We ran DFT-r2SCAN on CaH4P2O8 (space group P-1) and found that its unit-cell volume (30 atoms) is 300.0 Å³.
We ran r²SCAN+U on CuNiPtO4 (space group Imma) and found that its unit cell volume is 304.6 Å³ and its number of formula units Z is 4.
When YZnSbO (space group P4/nmm) is calculated with MACE-MPA-0 (machine-learned potential), the cell volume is 162.0 Å³, the number of formula units Z is 2 and the volume per atom is 20.25 Å³.
We ran r²SCAN+rVV10 on BiInGe2Te6 (space group R3) and found that its volume of the unit cell (hexagonal axes) is 982.5 Å³ and its number of atoms in the cell is 30.